Calculated properties

- NaInUCl6 (P-31c): r2SCAN+U sizes of spin moments (with spin-orbit coupling, U) 1.78 μB, net spin moment (with spin-orbit coupling) 1.90 μB per formula unit
- Rb3Ca2PuO6 (No. 12): r2SCAN+U sizes of spin moments (with spin-orbit coupling, Pu) 2.64 μB, net spin moment (with spin-orbit coupling) 2.84 μB per formula unit
- MoNi4Pt3 (I4/mmm): DFT-r2SCAN sizes of spin moments (with spin-orbit coupling, Ni) 0.30 μB
- K4LaNp3Te8 (No. 166): r2SCAN+rVV10 sizes of spin moments (with spin-orbit coupling, Np) 3.73 μB, net spin moment (with spin-orbit coupling) 11.65 μB per formula unit
- KIn2PuBr6 (No. 146): r2SCAN+U sizes of spin moments (with spin-orbit coupling, Pu) 4.64 μB, net spin moment (with spin-orbit coupling) 4.86 μB per formula unit
- KPdUSe3 (No. 63): r2SCAN+rVV10 sizes of spin moments (with spin-orbit coupling, U) 1.46 μB
- CsGeVI6 (No. 5): r2SCAN+U+rVV10 sizes of spin moments (with spin-orbit coupling, V) 2.08 μB, net spin moment (with spin-orbit coupling) 2.02 μB per formula unit
- Bi2HgIrO8 (No. 65): DFT-r2SCAN sizes of spin moments (with spin-orbit coupling, Ir) 0.58 μB
- FeRhIr (P3m1): DFT-r2SCAN sizes of spin moments (with spin-orbit coupling, Fe) 3.13 μB, sizes of spin moments (with spin-orbit coupling, Rh) 0.52 μB
- Pu2Br2Cl3 (C2/m): r2SCAN+U sizes of spin moments (with spin-orbit coupling, Pu) 5.01 μB, net spin moment (with spin-orbit coupling) 10.73 μB per formula unit
- TlNpSe2F (No. 11): r2SCAN+rVV10 sizes of spin moments (with spin-orbit coupling, Np) 2.40 μB
- Hf2Zr3Sb3 (No. 193): DFT-r2SCAN sizes of spin moments (with spin-orbit coupling, Zr) 0.19 μB, net spin moment (with spin-orbit coupling) 1.01 μB per formula unit